| crystal | symmetry | theory | remark | result |
|---|---|---|---|---|
| TaNb3N4 | Cm | DFT (r2SCAN) | - | volume of the unit cell 170.4 Å³; number of formula units Z 2 |
| U3N5 | C2/m | DFT (r2SCAN) | - | unit cell volume (64 atoms) 906.9 Å³ |
| Rh5Sn | Cmmm | DFT (r2SCAN) | - | unit cell volume 175.6 Å³; number of formula units Z 2 |
| ordered Sn0.25Ge0.625Si0.125 | R3m | MACE-MPA-0 (machine-learned potential) | - | unit-cell volume (hexagonal axes) 615.6 Å³; number of atoms in the cell 24 |
| LiOsMoO6 | P321 | DFT (r2SCAN) | - | cell volume V (Z = 3) 274.3 Å³ |
| YSc2Al3N6 | Cm | DFT (PBEsol) | - | volume of the conventional unit cell (24 atoms) 248.6 Å³; volume per atom 10.36 Å³ |
| Sr2FeSb2O6 | I4/mmm | PBE+U | - | volume of the conventional unit cell 331.5 Å³; number of atoms in the cell 22 |
| InGa4P2N2Sb | Cm | BLYP | - | cell volume V (20 atoms) 413.8 Å³ |
| TlCuBrI | P3m1 | PET-OMat-S (machine-learned potential) | - | cell volume (Z = 1) 146.8 Å³ |
| LaNiCu2 | R-3m | DFT (PBEsol) | - | cell volume V (hexagonal axes, Z = 3) 210.8 Å³ |
| CaIn3GeN5 | C222_1 | DFT (r2SCAN) | - | conventional cell volume (Z = 4) 591.6 Å³ |
| D022 TiAl3 | I4/mmm | DFT (PBEsol) | - | cell volume V (8 atoms) 124.6 Å³; volume per atom 15.57 Å³ |
| NH4MnCl3 | P2_1/c | r2SCAN+U+rVV10 | - | unit cell volume (36 atoms) 529.2 Å³ |
| Cu2O | P4_32_12 | r2SCAN+rVV10 | - | unit-cell volume 149.3 Å³; number of formula units Z 4 |
| rock-salt ZnTe | Fm-3m | SG4 | - | unit cell volume 179.3 Å³; number of formula units Z 4 |
| NdTlSe2 | R-3m | MS0 | not the ground state; doubtful: the cell isn't fully relaxed | cell volume V (hexagonal axes, Z = 3) 370.3 Å³ |